First-principles data

According to r2SCAN+rVV10, rhombohedral BaHSI (space group #160) has a volume of the unit cell (hexagonal axes) of 399.1 Å³ and a number of atoms in the cell of 12. At the PBEsol+D3(BJ) level, tetragonal gallium aluminum antimonide GaAl4Sb5 (space group #119) shows a cell volume of 573.2 Å³, a number of atoms in the cell of 20 and a volume per atom of 28.66 Å³. According to PET-OMAD-S (machine-learned potential), trigonal cesium platinum germanide Cs2PtGe2 (space group #164) has a unit-cell volume of 219.1 Å³ and a number of atoms in the cell of 5. According to GGA-PBEsol, monoclinic titanium tungsten vanadium oxide Ti2WVO8 (space group #8) has a unit cell volume (Z = 2) of 289.3 Å³. At the HSE06 hybrid DFT level, tetragonal TiIr shows a unit cell volume of 29.49 Å³ and a number of formula units Z of 1. According to r2SCAN+rVV10, triclinic mercury tin fluoride Hg3SnF6 (space group #2) has a unit cell volume (Z = 2) of 341.0 Å³. According to PET-OMat-S (machine-learned potential), orthorhombic cesium rubidium nickel chloride CsRbNiCl5 (space group #44) has a unit cell volume of 526.4 Å³ and a number of atoms in the cell of 16. According to GGA-PBE, cubic Au3Al4 intermetallic (space group #220) has a unit cell volume of 488.3 Å³, a number of formula units Z of 4 and a volume per atom of 17.44 Å³. At the r2SCAN meta-GGA level, rock salt HfN shows a volume of the unit cell (Z = 4) of 92.68 Å³. At the GFN1-xTB (tight binding) level, monoclinic SnPb4SeTe4 (space group #12) shows a volume of the conventional unit cell of 562.7 Å³ and a number of atoms in the cell of 20. At the r2SCAN meta-GGA level, Zr4Co2In3Sn2 (space group P2/m) shows a unit cell volume (Z = 1) of 224.2 Å³. According to PET-OMat-S (machine-learned potential), monoclinic WNiRu3 intermetallic (space group #8) has a conventional cell volume of 137.2 Å³ and a number of atoms in the cell of 10. At the BEEF-vdW level, SrO2 (space group C2/c) shows a unit cell volume (12 atoms) of 191.3 Å³. According to MS-B86bl, eta-Mn3N2 (space group I4/mmm) has a volume of the conventional unit cell (10 atoms) of 102.2 Å³ and a volume per atom of 10.22 Å³. At the r2SCAN meta-GGA level, monoclinic calcium lead tin oxide Ca8PbSn3O16 (space group #10) shows a cell volume V of 369.9 Å³ and a number of atoms in the cell of 28. According to GGA-PBEsol, rhombohedral Al7N2P5 (space group #160) has a volume of the conventional unit cell (hexagonal axes, Z = 3) of 730.2 Å³. At the MACE-MPA-0 (machine-learned potential) level, tetragonal HfPtPd2 intermetallic (space group #139) shows a unit cell volume of 132.1 Å³ and a number of formula units Z of 2. At the r2SCAN meta-GGA level, monoclinic Ba4B8TeO19 (space group #9) shows a cell volume V of 1464 Å³, a number of formula units Z of 4 and a volume per atom of 11.44 Å³. According to GGA-PBEsol, triclinic Ag2Sn3GeAs6 (space group #1) has a cell volume V (12 atoms) of 316.3 Å³. At the MACE-MPA-0 (machine-learned potential) level, triclinic Ag2InAlO2Se2 (space group #1) shows a cell volume V of 168.9 Å³ and a number of formula units Z of 1. According to GGA-PBEsol, orthorhombic TiAg2 intermetallic (space group #63) (remark: not the ground state) has a volume of the unit cell (12 atoms) of 196.1 Å³ and a volume per atom of 16.34 Å³. At the DFT-LDA level, CuCNTe (space group R3m) shows a conventional cell volume (hexagonal axes) of 261.1 Å³ and a number of formula units Z of 3. According to r2SCAN+D4, C8H5ClN4 (space group P-1) has a conventional cell volume of 401.0 Å³, a number of formula units Z of 2 and a volume per atom of 11.14 Å³. At the r2SCAN meta-GGA level, β-TiFeH (space group Pmma) shows a unit cell volume of 58.56 Å³ and a number of atoms in the cell of 6.